First-principles data

cinnabar-type HgSe by HSE06 + SOC → intrinsic S at T = 900 K (DOS scattering model) -800 uV/K
V2WO8 in Cm by r2SCAN + SOC → intrinsic S at T = 900 K (DOS scattering model) -545 uV/K
AsPtY in P6_3/mmc by r2SCAN + SOC (remark: The undoped crystal's own electrons and holes change the coefficient by 10 μV/K or more up to 10²¹ per cm³ at 300 K, up to 10²¹ at 600 K and up to 10²¹ at 900 K, and the second set's often at heavier doping and lower temperature too. Those values, of which some even have their sign reversed, hang on the overlap, and on giving electrons and holes the same relaxation time. r2SCAN can close a real gap) → intrinsic S at T = 600 K (DOS scattering model) -11 uV/K
ordered Sr0.25Ca0.75Te in Cmmm by r2SCAN + SOC → intrinsic S at T = 900 K (DOS scattering model) -64 uV/K
Ag2HgS2Se2Si in Fmm2 by HSE06 + SOC → intrinsic S at T = 600 K (DOS scattering model) -900 uV/K, intrinsic S at T = 900 K (DOS scattering model) -599 uV/K
MgHg2Cd2Se5 in I-4m2 by r2SCAN + SOC (remark: The undoped crystal's own electrons and holes change the coefficient by 10 μV/K or more up to 10¹⁸ per cm³ at 600 K and up to 10¹⁹ at 900 K, and the second set's often at heavier doping and lower temperature too. Those values, of which some even have their sign reversed, hang on the gap, and on giving electrons and holes the same relaxation time. r2SCAN usually makes a gap too narrow. HSE06 gives these bands a gap of 0.87 eV) → intrinsic S at T = 300 K (DOS scattering model) -741 uV/K, intrinsic S at T = 600 K (DOS scattering model) -352 uV/K, intrinsic S at T = 900 K (DOS scattering model) -226 uV/K
marcasite-type FeSe2 by r2SCAN + SOC (remark: The undoped crystal's own electrons and holes change the coefficient by 10 μV/K or more up to 10¹⁸ per cm³ at 600 K and up to 10¹⁹ at 900 K, and the second set's often at heavier doping and lower temperature too. Those values hang on the gap, and on giving electrons and holes the same relaxation time. r2SCAN usually makes a gap too narrow) → intrinsic S at T = 600 K (DOS scattering model) 429 uV/K, intrinsic S at T = 900 K (DOS scattering model) 207 uV/K
La3O6Sn in Cmc2_1 by r2SCAN + SOC (remark: The undoped crystal's own electrons and holes change the coefficient by 10 μV/K or more up to 10²⁰ per cm³ at 300 K, up to 10²⁰ at 600 K and up to 10²¹ at 900 K, and the second set's often at heavier doping and lower temperature too. Those values, of which some even have their sign reversed, hang on the overlap, and on giving electrons and holes the same relaxation time. r2SCAN can close a real gap. HSE06 gives these bands no gap) → intrinsic S at T = 300 K (DOS scattering model) 0 uV/K, intrinsic S at T = 600 K (DOS scattering model) 1 uV/K, intrinsic S at T = 900 K (DOS scattering model) 2 uV/K